First-principles data

Calculations on a (0001) thin film of Ni (approximately 10 Å thick) with vdW-DF2 yield a work function of 4.92 eV.
With GGA-PBE, we obtain for Mn4Fe2B (space group Fd-3m) a largest spin moment on one atom of 2.170 μB.
Calculations on Al(OH)3 (space group P2_12_12_1) with HSE yield a theoretical band gap of 7.90 eV.
With GGA-PBEsol, we obtain for Ti3O3N2 (space group Cmcm) a theoretical band gap of 1.50 eV.
Calculations on hcp Cd (space group P6_3/mmc) (under an applied pressure of 1 GPa) with r²SCAN yield a lowest optical phonon at the zone centre (negative if imaginary) of 38.85 cm⁻¹.
With MACE-MPA-0 (machine-learned potential), we obtain for ordered Ta0.5Nb0.5P (space group P-6m2) an elastic constant C44 of 142.6 GPa, a Poisson's ratio (Hill average) of 0.254, a longitudinal speed of sound in a polycrystal of 6.080 km/s, a transverse speed of sound in a polycrystal of 3.490 km/s and an elastic Debye temperature of 463.1 K.
Calculations on rutile-type RhO2 with MACE-MPA-0 (machine-learned potential) (remark: without LO-TO splitting) yield a highest zone-center phonon frequency of 615 cm⁻¹.
Calculations on InP with r2SCAN+rVV10 yield a theoretical band gap of 1.06 eV. In the lab, it shows a band gap of 1.42 eV.
Calculations on Rb2PbSnO3 (space group R3m) with r2SCAN+rVV10 yield a formation energy of -1.51 eV per atom.
Calculations on (BrF5)(ClF5) (space group Cm) with r2SCAN+rVV10 yield a net magnetic moment of 0.00 μB per atom.
Calculations on Li2TiTe3 (space group C2/m) with r2SCAN+rVV10 yield a formation energy of -0.94 eV per atom.
Calculations on SrPd (space group Cmcm) with r²SCAN yield a volume of 27.1 Å³ per atom.
Calculations on the point defect S_Cl in Cs2TiCl6 (space group Fm-3m) with r2SCAN+rVV10, against HSE06's band edges yield a defect's donor level, below the conduction-band bottom of 1.84 eV and a dopant's acceptor level above the valence-band top of 2.25 eV.
With GGA-PBEsol, we obtain for antiperovskite Ni3CdN a density of states within about 0.2 eV of the Fermi level of 0.648 states/eV per atom, a Drude plasma energy (mean over directions) of 3.381 eV and a resistivity times mean free path, ρλ (mean over directions) of 14.05 10⁻¹⁶ Ω m².
With LDA, we obtain for Ta2WCN2 (space group P3m1) a density of states within about 0.2 eV of the Fermi level of 0.123 states/eV per atom.
Calculations on CaBe2P2 (space group P-3m1) with r²SCAN yield a bulk modulus of 85 GPa.